Calculated properties

According to RPA+ on HSE06's orbitals, Oᵢ migration in BAs (zinc-blende, neutral) (remark: In earlier runs, with structures that HSE06 relaxed itself, its barrier was 2.33 eV, so r2SCAN's may not suit this or the later methods; this method missed its lab check) has a migration barrier in all three dimensions of 2.42 eV.